- Sn4As3 (I-43d): r2SCAN+rVV10 unit-cell volume 680.4 Å³, number of formula units Z 4
- La8Cu7MnO24 (Pm-3m): r2SCAN+U unit-cell volume (Z = 1) 456.4 Å³
- LiNi2AsP (Cmcm): DFT-PBEsol unit-cell volume (20 atoms) 275.4 Å³
- C49 titanium disilicide: PET-MAD-S 1.6 (machine-learned potential) unit-cell volume 169.5 Å³, number of formula units Z 4
- InGaTeO6 (P312): r2SCAN+rVV10 unit-cell volume 101.9 Å³, number of formula units Z 1
- BaZn2AsSb (P4/nmm): PET-OMAD-S (machine-learned potential) unit-cell volume (Z = 2) 236.2 Å³, volume per atom 23.62 Å³
- Tl3TaTe4 (I-43m): r2SCAN+rVV10 unit-cell volume (16 atoms) 571.8 Å³, volume per atom 35.74 Å³
- Cd3Se2Te (P3m1): DFT-r2SCAN unit-cell volume 185.4 Å³, number of atoms in the cell 6
- CrPdAs (Pnma): DFT-r2SCAN unit-cell volume 186.4 Å³, number of formula units Z 4, volume per atom 15.53 Å³
- VFeNiGe (F-43m): SevenNet-l3i5 (machine-learned potential) unit-cell volume 190.6 Å³, number of formula units Z 4
- In2PAs (P3m1): DFT-r2SCAN unit-cell volume (4 atoms) 108.4 Å³
- Ba4ZnCuF12 (C2/m): DFT-PBEsol unit-cell volume (Z = 2) 537.8 Å³
- SnAs2 (Pnnm): DFT-r2SCAN unit-cell volume 150.2 Å³, number of atoms in the cell 6, volume per atom 25.03 Å³
- TiTcNiAl (F-43m): DFT-PBEsol unit-cell volume (Z = 4) 211.7 Å³
- La2MnFeSi2 (P-4m2): DFT-PBEsol unit-cell volume 116.6 Å³, number of atoms in the cell 6, volume per atom 19.44 Å³
- InGa4As2Sb3 (Imm2): HISS unit-cell volume 539.3 Å³, number of formula units Z 2
- Hf4Co2Cu (R-3m): DFT-r2SCAN (remark: doubtful) unit-cell volume (hexagonal axes, 21 atoms) 362.0 Å³, volume per atom 17.24 Å³
- BeB12H10 (C2/c): DFT-r2SCAN unit-cell volume (Z = 4) 838.1 Å³, volume per atom 9.110 Å³
- PbHg(BO3)2 (R-3): r2SCAN+rVV10 unit-cell volume (hexagonal axes) 346.8 Å³, number of atoms in the cell 30
- Fe6Ga2B (Fm-3m): DFT-r2SCAN unit-cell volume 423.4 Å³, number of formula units Z 4
- CsCl-type LiAg (Pm-3m): DFT-PBE unit-cell volume (2 atoms) 32.18 Å³
- Pb2HgF6 (P31c): DFT-PBEsol unit-cell volume (Z = 2) 269.8 Å³
- Dy3BiO4Cl4 (P4mm): r2SCAN+rVV10 unit-cell volume 204.0 Å³, number of atoms in the cell 12
- PtGaSn (P4/nmm): r2SCAN+rVV10 unit-cell volume 118.6 Å³, number of atoms in the cell 6
- Sn2Ge5Si5 (P3m1): DFT-r2SCAN unit-cell volume 282.1 Å³, number of formula units Z 1
- Ba3CoSn2O9 (P-3m1): r2SCAN+U unit-cell volume 203.6 Å³, number of atoms in the cell 15
- bismuth(III) selenide (C2/m): BEEF-vdW unit-cell volume 321.8 Å³, number of atoms in the cell 10, volume per atom 32.18 Å³
- AcZn2VN4 (I-42m): DFT-HSE06 unit-cell volume (Z = 2) 211.2 Å³
- Zr4TaN4 (I4/m): DFT-r2SCAN unit-cell volume 232.9 Å³, number of atoms in the cell 18, volume per atom 12.94 Å³
- WI2Br2 (Cmmm): r2SCAN+U+rVV10 unit-cell volume (10 atoms) 331.8 Å³
- Sc4Zr3S12 (P2/m): DFT-r2SCAN unit-cell volume (19 atoms) 429.2 Å³
- Y4NiZn3 (Im-3m): DFT-r2SCAN unit-cell volume 346.9 Å³, number of atoms in the cell 16